First-principles data

crystal, theory, remark, least buckling of a nitride plane [Å], depth of the electron gas [Å], subband splitting [eV]
"Hf on nitride planes Al·Al·Al·Al·Al·Al·Al·Al·Al·Al·Al·Al on GaN at −2.4% strain, In in channel plane 2", LDA, planes in order from the GaN, 0.58, 3.42, 1.14